| formula | symmetry | theory | remark | result |
|---|---|---|---|---|
| RbTlPb2I6 | #146 | r2SCAN+rVV10 | - | formation energy -0.89 eV per atom |
| CaAg3Fe4O12 | Im-3 | r²SCAN | - | mean spins with what they induce (Fe) 4.46 μB |
| GdAuAl4Ge2 | #166 | r²SCAN | - | field gradient Vzz (Gd) 1.41 ×10²¹ V/m²; field gradient's asymmetry (Gd) 0.00; quadrupole coupling size (Gd) 43.3 MHz; highest NQR line (Gd) 21.6 MHz; field gradient Vzz (Ge) -3.23 ×10²¹ V/m²; field gradient's asymmetry (Ge) 0.00 |
| TbZnSbO | #129 | HSE06 | 4f levels left out | calculated band gap 0.82 eV |